Simulation summary

Within r²SCAN, BaAuGa2Ge (I-4m2) is found to have a bare Drude plasma energy of 3.62 eV, a minimum Drude plasma frequency over polarization directions of 2.53 eV, a first (lowest) plasmon energy of 11.78 eV, a localised surface plasmon Q factor (−ε_1/ε_2) for 633 nm light of 0.19, an α_s (opaque sample) of 37 % and a visible light transmission (VLT) through a 10 nm film of 23 %.

Ag₂GaRh (#123) was studied in r²SCAN, where its bare Drude plasma energy equals 4.55 eV, its minimum Drude plasma frequency over polarization directions equals 3.08 eV, its localised surface plasmon Q factor (−ε_1/ε_2) for 633 nm light equals 0.21, its α_s (opaque sample) equals 42 %, its visible light transmission (VLT) through a 10 nm film equals 31 % and its width of the hyperbolic region equals 0.00 eV.

Within r²SCAN, VIr2Zn (P4/mmm) is found to have a bare Drude plasma energy of 6.61 eV, a minimum Drude plasma frequency over polarization directions of 6.45 eV, a first (lowest) plasmon energy of 13.21 eV, a localised surface plasmon Q factor (−ε_1/ε_2) for 633 nm light of 0.15, an α_s (opaque sample) of 37 % and a visible light transmission (VLT) through a 10 nm film of 19 %.

MoIr5 (Cmmm) was studied in r²SCAN, where its bare Drude plasma energy equals 6.11 eV, its minimum Drude plasma frequency over polarization directions equals 4.99 eV, its first (lowest) plasmon energy equals 13.78 eV, its localised surface plasmon Q factor (−ε_1/ε_2) for 633 nm light equals 0.33, its α_s (opaque sample) equals 26 % and its visible light transmission (VLT) through a 10 nm film equals 8 %.